When Na2Li2InVO6 (No. 8) is calculated with PET-OMAD-S+D3(BJ) (machine-learned potential), the conventional cell volume (24 atoms) is 330.2 Å³ and the volume per atom is 13.76 Å³.
When HfNb2Al4 (No. 139) is calculated with PBEsol, the conventional cell volume is 240.3 Å³ and the number of formula units Z is 2.
When SiSn (No. 186) is calculated with GFN1-xTB (tight binding), the conventional cell volume (4 atoms) is 110.0 Å³.
When ZrZn5 (No. 10) is calculated with PET-OMat-S (machine-learned potential), the conventional cell volume is 97.21 Å³ and the number of atoms in the cell is 6.
When Bi2Ge3O9 (No. 176) is calculated with BLYP, the conventional cell volume (Z = 2) is 467.9 Å³ and the volume per atom is 16.71 Å³.
When ZrTi2S (No. 63) is calculated with PBEsol, the conventional cell volume is 253.6 Å³ and the number of atoms in the cell is 16.
We ran GFN1-xTB (tight binding) on Al4P3Sb (No. 8) and found that its conventional cell volume (16 atoms) is 355.0 Å³.
We ran r2SCAN on Bi2Pd (I4/mmm) and found that its conventional cell volume is 151.3 Å³ and its number of formula units Z is 2.
We ran HSE06 on Y2ZnAl (Immm) and found that its conventional cell volume (Z = 2) is 186.2 Å³ and its volume per atom is 23.27 Å³.
When orthorhombic CsPbBr3 (Pnma) is calculated with r2SCAN+rVV10, the conventional cell volume (Z = 4) is 737.0 Å³ and the volume per atom is 36.85 Å³.
We ran r2SCAN+rVV10 on Ba2HgO2At2 (No. 12) and found that its conventional cell volume (14 atoms) is 418.0 Å³.
We ran PBEsol on Ti3CrN2 (No. 74) and found that its conventional cell volume is 272.8 Å³ and its number of formula units Z is 4.